DFT results

compound	symmetry	system	method	result
tetragonal AlGa<sub>2</sub>Mg	P4/mmm	-	DFT (r2SCAN)	electrons per atom (filled shells, Ga 4s) 1.3; band centre from the Fermi level (filled shells, Ga 4s) -5.90 eV; electrons per atom (filled shells, Ga 4p) 2.3; band centre from the Fermi level (filled shells, Ga 4p) -3.83 eV; electrons per atom (filled shells, Al 3p) 2.1; band centre from the Fermi level (filled shells, Al 3p) -4.28 eV
Sr3CaSb2S	Immm	-	r2SCAN and r2SCAN+rVV10	highest polar longitudinal frequency 407 cm-1
monoclinic Ca<sub>3</sub>Ni<sub>3</sub>As<sub>4</sub>O<sub>16</sub>	P2<sub>1</sub>/c	-	hybrid DFT (HSE06)	sizes of the largest moments within atomic spheres (Ni) 1.71 μB
monoclinic BiGa<sub>2</sub>In<sub>8</sub>	C2/m	-	DFT (r2SCAN)	nearest neighbours (In–Ga) 2.88 Å; nearest neighbours (In–Bi) 3.30 Å
C6H8ClNO3	P21/c	-	r2SCAN+rVV10	nearest neighbours (H–O) 0.98 Å; nearest neighbours (H–N) 1.04 Å; nearest neighbours (C–H) 1.08 Å; nearest neighbours (C–O) 1.22 Å; nearest neighbours (C–N) 1.33 Å; nearest neighbours (H–Cl) 2.08 Å
cubic IrNiTiSc	F-43m	-	DFT (r2SCAN)	unscreened plasma energy of free electrons 2.67 eV; lowest plasmon 14.37 eV; plasmonic quality −ε1/ε2 at 633 nm 0.00; sunlight absorbed by an opaque piece 44 %; daylight through a 10 nm film 34 %; mean interband ε2 from 800 to 2500 nm 47
monoclinic GaCs<sub>2</sub>P<sub>3</sub>O<sub>10</sub>	P2<sub>1</sub>/c	-	DFT (r2SCAN)	mean Bader charge (Cs) 0.92 e; mean Bader charge (Ga) 2.14 e; mean Bader charge (P) 3.87 e; mean Bader charge (O) -1.56 e
rhombohedral C<sub>2</sub>H<sub>3</sub>O<sub>3</sub>PPb	R-3	-	r2SCAN+rVV10	bulk over shear modulus 1.55; longitudinal sound speed 3.00 km/s; transverse sound speed 1.77 km/s; mean sound speed 1.96 km/s; Debye temperature 250 K; minimum lattice thermal conductivity 0.67 W/(m K)
cubic GaFe<sub>4</sub>Hf	F-43m	-	DFT (r2SCAN)	unscreened plasma energy of free electrons 3.29 eV; lowest plasmon 16.69 eV; sunlight absorbed by an opaque piece 40 %; daylight through a 10 nm film 22 %; mean interband ε2 from 800 to 2500 nm 53
Ni3N	P6322	-0.5% uniaxial strain along [1-100]	hybrid DFT (HSE06)	calculated band gap 0.00 eV
monoclinic Ni<sub>2</sub>Se<sub>3</sub>O<sub>8</sub>	C2/c	-	r2SCAN+U	distance to the next valence band of its spin 0.00 eV
TlCuSe2	I-42d	-	DFT (r2SCAN)	states at the Fermi level 0.026 per eV per atom